First-principles data

We ran r²SCAN on MgCu4Sn-type LaMgNi4 and found that its energy given off on taking up N2 is 4.86 eV per molecule and its mass that the first step takes up as N2 is 2.1 %.

When NbSi (space group Cmcm) is calculated with r²SCAN, the energy given off on taking up N2 is 4.03 eV per molecule and the mass that the first step takes up as N2 is 6.2 %.